Simulation summary

| Compound | Functional | Result |
|---|---|---|
| InSe (0001) [P6<sub>3</sub>/mmc] grown on cubic C (110) | r²SCAN+rVV10 | closest atomic contact across the interface 3.15 angstrom |
| Sr<sub>4</sub>As<sub>2</sub>O (001) grown on Bi<sub>2</sub>MgO<sub>6</sub> (100) | r²SCAN+rVV10 | closest atomic contact across the interface 1.88 angstrom |
| TiO<sub>2</sub> (101) [I4<sub>1</sub>/amd] grown on trigonal SiO<sub>2</sub> (10-10) | r²SCAN+rVV10 | closest atomic contact across the interface 1.63 angstrom |
| R-3m Bi4Se3(0001) on R-3m CaCN2(01-12) | r²SCAN+rVV10 | closest atomic contact across the interface 3.15 angstrom; interfacial dipole energy 0.23 eV |
| NbIr<sub>3</sub> (100) grown on InN (10-10) | r²SCAN+rVV10 | closest atomic contact across the interface 1.98 angstrom; interfacial dipole energy 0.549 eV |
| β-W (100) grown on MgSb<sub>2</sub>O<sub>6</sub> (001) | r²SCAN+rVV10 | closest atomic contact across the interface 1.82 angstrom; interfacial dipole energy -0.276 eV |
| RuO<sub>2</sub> (100) grown on MnBi (10-10) | r²SCAN+rVV10 | closest atomic contact across the interface 1.94 angstrom |
| Sr<sub>2</sub>In<sub>2</sub>O<sub>5</sub> (100) grown on monoclinic Ga<sub>2</sub>O<sub>3</sub> (100) | r²SCAN+rVV10 | closest atomic contact across the interface 1.88 angstrom |
| ZrSi<sub>2</sub> (021) grown on Mg<sub>2</sub>Sn (111) | r²SCAN+rVV10 | closest atomic contact across the interface 2.57 angstrom; interfacial dipole energy 1.76 eV |
| fcc Co (111) grown on InGaN<sub>2</sub> (010) [wurtzite (10-10)] | r²SCAN+rVV10 | closest atomic contact across the interface 2.04 angstrom; interfacial dipole energy 1.01 eV |
| Ni<sub>3</sub>Se<sub>2</sub> (10-11) grown on tetragonal ZrO<sub>2</sub> (001) | r²SCAN+rVV10 | closest atomic contact across the interface 1.97 angstrom; interfacial dipole energy 0.140 eV |
| FeSn (0001) grown on TiO<sub>2</sub> (101) [P4<sub>2</sub>/mnm], fit 2 | r²SCAN+rVV10 | closest atomic contact across the interface 2.06 angstrom; interfacial dipole energy 0.134 eV |
| TiC (100) grown on tetragonal PbTiO<sub>3</sub> (210) | r²SCAN+rVV10 | closest atomic contact across the interface 2.00 angstrom; interfacial dipole energy 0.16 eV |
| Mo<sub>2</sub>N (100) grown on LaNi<sub>2</sub> (111) | r²SCAN+rVV10 | closest atomic contact across the interface 1.87 angstrom |
| Pnnm Pd2B(010) on I-42d ZnGeAs2(110) | r²SCAN+rVV10 | closest atomic contact across the interface 2.09 angstrom; interfacial dipole energy -0.11 eV |
| AlSb (100) grown on GaSb (100), fit 2 | r²SCAN+rVV10 | minimum atom–atom separation across the interface 2.65 angstrom |
| Ni<sub>3</sub>Si (100) grown on MgS (100) | r²SCAN+rVV10 | closest atomic contact across the interface 2.26 angstrom; interfacial dipole energy 2.07 eV |
| HfSiS (001) grown on LiH (100) | r²SCAN+rVV10 | closest atomic contact across the interface 2.77 angstrom; interfacial dipole energy 0.294 eV |
| Fe<sub>2</sub>B (001) grown on RhF<sub>3</sub> (01-12) | r²SCAN+rVV10 | closest atomic contact across the interface 1.96 angstrom; interfacial dipole energy -2.56 eV |
| ScB<sub>2</sub> (0001) grown on SrTa<sub>4</sub>O<sub>11</sub> (10-12) | r²SCAN+rVV10 | closest atomic contact across the interface 2.08 angstrom |
| Al (100) grown on CuScO<sub>2</sub> (11-20) | r²SCAN+rVV10 | closest atomic contact across the interface 1.79 angstrom; interfacial dipole energy 1.73 eV |
| I4/mmm Sr2ZnN2(001) on Fd-3m Ge(100) | r²SCAN+rVV10 | closest atomic contact across the interface 1.99 angstrom; interfacial dipole energy -3.85 eV |
| Bi (01-12) grown on CsF (100) | r²SCAN+rVV10 | closest atomic contact across the interface 3.62 angstrom; interfacial dipole energy 0.48 eV |
| Im-3m Cr(100) on F-43m InSb(100) | r²SCAN+rVV10 | closest atomic contact across the interface 2.63 angstrom; interfacial dipole energy -0.17 eV |
| ZrRu (110) grown on Ag<sub>2</sub>GeO<sub>3</sub> (011) | r²SCAN+rVV10 | closest atomic contact across the interface 2.02 angstrom; interfacial dipole energy -0.53 eV |
| PtGe (001) grown on SiC (110) [F-43m] | r²SCAN+rVV10 | closest atomic contact across the interface 1.96 angstrom; interfacial dipole energy -0.57 eV |
| Fm-3m VH2(111) on P63/mmc Li3As(0001), fit 2 | r²SCAN+rVV10 | closest atomic contact across the interface 1.75 angstrom; interfacial dipole energy 1.63 eV |
| P-3m1 PtTe2(0001) on P-6m2 ZrTe(10-11) | r²SCAN+rVV10 | closest atomic contact across the interface 2.82 angstrom |
| ZrSiS (001) grown on rhombohedral InSe (0001) | r²SCAN+rVV10 | closest atomic contact across the interface 3.59 angstrom; interfacial dipole energy 0.0270 eV |
| Cu<sub>3</sub>Sn (100) grown on ScBO<sub>3</sub> (10-11) | r²SCAN+rVV10 | closest atomic contact across the interface 2.21 angstrom; interfacial dipole energy 0.590 eV |
| Pm-3m TmMg(110) on I-42d AgInSe2(101) | r²SCAN+rVV10 | closest atomic contact across the interface 2.55 angstrom; interfacial dipole energy -1.62 eV |
| Al (110) grown on Pr<sub>2</sub>O<sub>2</sub>Te (103) | r²SCAN+rVV10 | closest atomic contact across the interface 1.83 angstrom; interfacial dipole energy 1.26 eV |